When orthorhombic ordered Sr₀.₅Ca₀.₅Ag (Amm2) is calculated with r²SCAN, the ε_1 at 633 nm is -10 and the imaginary part of the relative permittivity at 633 nm is 9.8.

We ran r²SCAN on tetragonal Mg₂NbPt₉ (P4/mmm) and found that its resistivity–mean free path product along the worst axis is 16.6 ×10⁻¹⁶ Ω m².

When orthorhombic YAg₅Zn₂ (Immm) is calculated with r²SCAN, the interband ε_2 at 3 eV is 5.0 and the interband ε_2 at 5 eV is 5.9.

We ran LDA on tetragonal CrRh₅ (P4/mmm) (+2.4% uniaxial strain along [100], other dimensions held) and found that its mean density of states in a window of roughly ±0.2 eV centred on E_F is 1.219 states/eV per atom.

When a neutral carbon interstitial defect (Cᵢ) in tetragonal Yb₅Sn₃ (I4/mcm) (32-atom cell) is calculated with r²SCAN, the maximum host-atom displacement Δr_max is 0.172 Å.

When alpha-ThSi2-type CaSi₂ is calculated with r²SCAN, the bulk modulus B is 66 GPa.

We ran r²SCAN on Hg3SSe2 (P3m1) (-2.4% uniaxial strain along [11-20]) and found that its a-axis lattice constant is 4.326 Å, its length of lattice vector c is 21.27 Å, its theoretical density is 7.773 g cm⁻³, its average nearest-neighbor distance is 2.624 Å, its minimum first-shell distance around Hg is 2.564 Å and its largest Hg–ligand distance in the first coordination shell is 2.688 Å.

We ran r²SCAN on tetragonal Ga₂GeSe (I4̄2d) and found that its energy offset between the first and second valence bands is 0.00 eV.

When NpAsP (P4/nmm) is calculated with r²SCAN, the DOS(E_F) (with SOC) is 0.66 per eV per atom.

When tetragonal YScV₂O₈ (I4̄m2) is calculated with HSE, the calculated bandgap is 4.31 eV.

We ran r²SCAN on cobalt incorporated on the vanadium sublattice (Co_V) in CsCl-type VRu (1 in 16) (remark: doubtful: the cells may be in different spin or electronic states, so their differences needn't come from the stated change) and found that its energy of substitution is -0.25 eV.

When orthorhombic CaSc₂Te₄ (Imma) is calculated with r2SCAN+rVV10, the calcium electric field gradient (V_zz) is -0.97 ×10²¹ V/m², the asymmetry parameter of the electric field gradient at Ca is 0.07, the absolute value of the nuclear quadrupole coupling constant of calcium is 0.952 MHz and the frequency of the uppermost Ca NQR line is 0.204 MHz.

We ran r2SCAN with HSE06 band edges on an oxygen-site vacancy (VO) in monoclinic K₃Nd(PO₄)₂ (P2₁/m) (site 2e at 0.94 0.25 0.9) (remark: further charges may be stable; The perfect crystal gains by a distortion that a defect or a carrier set off in another calculation, so it is probably unstable at 0 K, and these numbers are for the undistorted form; 4f levels left out) and found that its (+2/+1) double donor level above the valence band is 1.85 eV, its (+2/+1) double donor level below the conduction band is 4.86 eV, its (+1/0) donor level above the valence band is 2.72 eV and its (+1/0) donor level below the conduction band is 3.99 eV.

When orthorhombic BaMgF₄ (Cmc2₁) is calculated with r2SCAN+U, scaled to measurement, the Mn²⁺ emission energy (r2SCAN+U) is 2.04 eV.

We ran r²SCAN on monoclinic Sr₃Pt₂Si₄ (C2/m) and found that its DOS(E_F) (with SOC) is 0.26 per eV per atom.

When an orthorhombic IrGe₄(0 0 1) slab (Ccce) (11.4 Å film) is calculated with optB88-vdW (remark: doubtful: it includes the strain energy of another functional's geometry), the E_surf is 1.18 J/m².

When monoclinic RbAcSiO₄ (P2₁/m) is calculated with r2SCAN + spin-orbit coupling, the SOC-induced valence-band spin splitting is 0.00 meV, the α (VB spin splitting) is 0.00 eV Å, the energy separation of the spin-split conduction bands is 0.00 meV and the spin-splitting coefficient α for conduction electrons is 0.00 eV Å.

We ran r2SCAN+rVV10 with HSE06 band edges on a tetragonal CdSiAs₂(101)/cubic InP(110) heterostructure and found that its VBO (film − the substrate) is 0.496 eV and its CBO (film − the substrate) is 0.568 eV.

When a hydrogen interstitial defect (Hᵢ) in monoclinic TlSbP₂Se₆ (P2₁) (in the growth that favours it most) is calculated with r2SCAN+rVV10 with HSE06 band edges (remark: further charges may be stable), the defect formation energy of the +3 charge state for E_F at the valence band edge is 0.98 eV, the defect formation energy of the +2 charge state for E_F at the valence band edge is 1.30 eV, the defect formation energy of the +1 charge state for E_F at the valence band edge is 0.36 eV and the defect formation energy of the -1 charge state for E_F at the valence band edge is 2.35 eV.

When triclinic TiV₄W₂ (P1) is calculated with r²SCAN, the average atomic basin volume of titanium from Bader analysis is 11.0 Å^3, the average atomic basin volume of vanadium from Bader analysis is 12.1 Å^3 and the average atomic basin volume of tungsten from Bader analysis is 21.0 Å^3.

We ran r2SCAN+rVV10 with HSE06 band edges on the cubic YMg(100)/cubic MnS(100) interface (remark: this method failed a lab check: a barrier's change between two metals on one substrate) and found that its n-type barrier height is 1.01 eV and its p-type barrier height is 1.81 eV.

When tetragonal NbVCrRu (P4mm) is calculated with r²SCAN, the niobium electric field gradient (V_zz) is 0.68 ×10²¹ V/m², the asymmetry parameter of the electric field gradient at Nb is 0.00, the absolute value of the nuclear quadrupole coupling constant of niobium is 5.27 MHz, the frequency of the uppermost Nb NQR line is 0.879 MHz, the vanadium electric field gradient (V_zz) is -1.07 ×10²¹ V/m² and the asymmetry parameter of the electric field gradient at V is 0.00.

We ran LDA on orthorhombic Pd₂NiPt₃Si₄ (Amm2) (remark: doubtful: it includes the strain energy of another functional's geometry) and found that its formation enthalpy is -0.53 eV per atom.

When a monoclinic CeNbO₄(1 1 1̄) slab (outermost layer O, subsurface Nb, from the bulk band edges) is calculated with HSE, the surface ionization potential (IP) is 6.93 eV.

When trigonal Ba₃Bi₂CdO₉ (P3̄m1) is calculated with r²SCAN, the CIE L* is 46, the color coordinate a* is 1, the b* (CIELAB color) is 0.00 and the CIE 1976 a,b chroma is 1.

When a tetragonal BaMgPt₂Al(1 0 0) slab (I4̄m2) (6.4 Å film) is calculated with r²SCAN, the average nearest-neighbor distance is 2.695 Å, the separation of the film's two opposite outermost atomic planes is 4.384 Å and the minimum atomic pair distance r_min is 2.515 Å.

We ran r2SCAN with HSE06 band edges on phosphorus incorporated on the sulfur sublattice (PS) in monoclinic RbBS₃ (P2₁/c) (site 4e at 0.43 0.68 0.67) and found that its (+1/0) donor level above the valence band is 0.86 eV, its (+1/0) donor level below the conduction band is 2.61 eV, its (0/-1) acceptor level above the valence band is 1.30 eV and its (0/-1) acceptor level below the conduction band is 2.17 eV.

When BiPtSe (P213) is calculated with PBEsol + spin-orbit coupling, the unscreened plasma frequency is 3.3 eV, the rms Fermi velocity √⟨v_F²⟩ is 0.44 ×10⁶ m/s, the ω_log is 10 meV, the coupling-weighted RMS phonon energy is 13 meV, the λ⟨ω²⟩ is 85 meV² and the λ-weighted median phonon energy is 8.6 meV.

When rhombohedral CsF₃ (R3̄m) is calculated with HSE, the calculated min. direct gap is 4.10 eV and the calculated band gap in the presence of spin-orbit coupling is 4.03 eV.

When iron incorporated on the tantalum sublattice (FeTa) in tetragonal AlTaO₄ (I4₁md) is calculated with r2SCAN with HSE06 band edges, the no. of unpaired electrons for defect charge 0 is 3, the no. of unpaired electrons for defect charge -2 is 5 and the no. of unpaired electrons for defect charge -3 is 4.

When tetragonal Ag₃Au₄ (I4/mmm) is calculated with r²SCAN, the CIE L* is 89, the color coordinate a* is 5, the b* (CIELAB color) is 19 and the CIE 1976 a,b chroma is 20.

When CaPt2O4 (P42/mmc) is calculated with r2SCAN+rVV10, the mean density of states in a window of roughly ±0.4 eV centred on E_F is 0.588 states/eV per atom.